First-principles data

When Pr2MgIrO6 [P21/c] is calculated with DFT (r2SCAN), the elastic constant (C46) is -4.3 GPa.
When C₁₃H₁₇NO₃SSe₂ [P1̄] is calculated with r2SCAN+rVV10, the hole mass (at 14° from a) is 36 m_e and the hole mass (at 17° from the normal to the ab plane) is 47 m_e.
We ran r2SCAN+rVV10 on Y₆BiAs₂Te₃ [C2/m] and found that its elastic constant (C46) is -9.9 GPa.
We ran r2SCAN+rVV10 on Tm₂SnTe [R3̄m] and found that its volume is 29 Å³/atom.
We ran DFT (r2SCAN) on tetragonal scheelite BiVO4 [I41/a] and found that its bulk over shear modulus is 2.98, its longitudinal sound speed is 5.35 km/s, its transverse sound speed is 2.58 km/s, its mean sound speed is 2.90 km/s, its Debye temperature is 370 K and its minimum lattice thermal conductivity is 1.1 W/(m K).
We ran DFT (r2SCAN) on SrAu2Si2 [P4/nmm] and found that its interband ε2 (3 eV) is 8.9 and its interband ε2 (5 eV) is 6.3.
We ran DFT (r2SCAN) on DyNiSb [F4̄3m] and found that its magnetic moment is 1.7 μB/atom.
When CsTl₂HCl₄ [Fmm2] is calculated with r2SCAN+rVV10 shifted to the HSE06 gap, the refractive index at long wavelengths is 1.93, the electronic permittivity is 3.74, the refractive index at 589 nm is 2.01, the birefringence at long wavelengths is 0.217, the birefringence at 589 nm is 0.252 and the Abbe number is 17.
When HfTiMoCu [F4̄3m] is calculated with DFT (r2SCAN), the states at the Fermi level is 0.73 per eV per atom.
When tetragonal InGaSb₂(001) [zincblende (100)]/tetragonal CdSnAs₂(100), coincidence cell 3 is calculated with r2SCAN+rVV10, the shortest distance across is 2.43 Å.
We ran DFT (r2SCAN) on MgZrIrIn [F-43m] (at 600 K) and found that its frequency below which heat is carried in 100 nm grains (50%) is 65 cm-1 and its frequency below which heat is carried in 100 nm grains (90%) is 129 cm-1.
We ran DD-RSH-CAM on the point defect Li_Cd in CdInAsS [R3m] and found that its transition level above valence band (0/-1) is 0.04 eV and its transition level below conduction band (0/-1) is 1.06 eV.
We ran r2SCAN+rVV10 and r2SCAN on AgHgSBr [Pmma] and found that its strongest infrared line is 334 cm-1, its strongest infrared line's intensity is 77.8 km/mol, its total infrared intensity is 375 km/mol and its highest polar longitudinal frequency is 345 cm-1.
When the point defect V_Nb in NbI₄ [Cmc2₁] is calculated with r2SCAN+rVV10 with HSE06 band edges (remark: further charges may be stable), the transition level above valence band (+1/-1) is 0.32 eV and the transition level below conduction band (+1/-1) is 0.69 eV.
Experiment gives AlP (F-43m) a cohesive energy of 4.2 eV per atom (zincblende) and a density of 2.42 g/cm³ (zincblende, 298 K). When zinc blende AlP [F4̄3m] is calculated with DFT (r2SCAN), the energy above hull is 0.0 meV/atom, the cohesive energy is 4.23 eV/atom and the density is 2.34 g/cm³.
We ran r2SCAN+rVV10 shifted to the HSE06 gap on C₁₈H₁₂CoN₂S₂ [P2₁/c] and found that its refractive index at 589 nm (at 4° from a) is 2.18, its refractive index at 589 nm (along b) is 2.45 and its refractive index at 589 nm (nearly perpendicular to the ab plane) is 2.61.
We ran DFT (r2SCAN) on LaRh₆Sn₄ [P6̄m2] and found that its states at Fermi level with spin-orbit coupling is 0.38 per eV per atom.
When Mn₆SbO₁₂ [R3̄] (for T = 600 K) is calculated with r2SCAN+U, the median free path (heat carriers) is 11 nm, the median speed (heat carriers) is 3.2 km/s and the median lifetime (heat carriers) is 2.5 ps.
When the point defect Gd_Zr in melt-quenched amorphous Zr₃₃.₃₃O₆₆.₆₇ is calculated with hybrid DFT (HSE06) (remark: this method missed its lab check; a learned potential made the glass; only 2 of 6 sites gave a value), the standard deviation over sites of the vertical level above valence band (charge -1 to 0) is 0.03 eV.
When RbDy(SeO₄)₂ [P3̄] is calculated with DFT (r2SCAN) (remark: 4f levels left out), the calculated least direct gap is 4.88 eV.
When Na₃HF₂ [Immm] (uniaxial [001] strain of +1.6%, laterally clamped) is calculated with DFT (r2SCAN), the static dielectric constant is 6.
When n-type conduction in Ag₃Ga(PO₄)₂ [C2/m] is calculated with HSE06 with spin–orbit coupling, the highest power factor over relaxation time (300 K) is 3.0 ×10¹⁰ W/(m K² s), the highest power factor over relaxation time (600 K) is 8.1 ×10¹⁰ W/(m K² s) and the highest power factor over relaxation time (900 K) is 14 ×10¹⁰ W/(m K² s).
When magnesium interstitial migration in β-Ga₂O₃ (q = +2) is calculated with RPA+ on HSE06's orbitals (remark: this method missed its lab check), the migration barrier (along [0 1 0]) is 0.68 eV.
We ran DFT (r2SCAN) on Mg₅Ag₄Sn [P4/mmm] and found that its reflectance (450 nm) is 80 %, its reflectance (550 nm) is 83 %, its reflectance (633 nm) is 81 % and its reflectance (650 nm) is 80 %.
When RbH₂PO₃ [P2₁/c] is calculated with DFT (r2SCAN), the distance to the next valence band is 0.00 eV.
When the point defect Ge_Al in AlB₂ [P6/mmm] (substituted fraction x = 1/8) is calculated with DFT (r2SCAN), the density of states within about 0.4 eV of the Fermi level is 0.118 states/eV per atom.
When ZnInF₅ [C2/c] is calculated with DFT (r2SCAN), the electrons per atom (filled shells, F 2p) is 5.7 and the band centre from the valence band top (filled shells, F 2p) is -2.23 eV.
When KSr₂TiCl₈ [P2/m] is calculated with r2SCAN+U+rVV10 shifted to the HSE06 gap, the refractive index at long wavelengths is 1.69, the electronic permittivity is 2.84, the refractive index at 589 nm is 1.72, the birefringence at long wavelengths is 0.039, the birefringence at 589 nm is 0.043 and the Abbe number is 32.
When the point defect Cᵢ⁰ in SrAg₂Zn [R3̄m] (32-atom simulation cell) is calculated with DFT (r2SCAN), the density of states within about 0.4 eV of the Fermi level is 0.426 states/eV per atom.
We ran DFT (r2SCAN) on Ga3VO7 [R3m] and found that its elastic constant (C11) is 215 GPa, its elastic constant (C12) is 104 GPa, its elastic constant (C13) is 124 GPa, its elastic constant (C33) is 251 GPa, its elastic constant (C44) is 63.9 GPa and its elastic constant (C14) is 1.9 GPa.
When SmRh₃C [Pm3̄m] is calculated with DFT (r2SCAN), the shear modulus is 75.5 GPa, the Young's modulus is 202 GPa, the Poisson ratio is 0.34, the density is 10.7 g/cm³, the hydrostatic bulk modulus is 208 GPa and the universal anisotropy index is 0.00.
When ordered MgGa₀.₅Al₀.₅ [C2/m] is calculated with DFT (r2SCAN), the reflectance (450 nm) is 82 %, the reflectance (550 nm) is 78 %, the reflectance (633 nm) is 75 % and the reflectance (650 nm) is 75 %.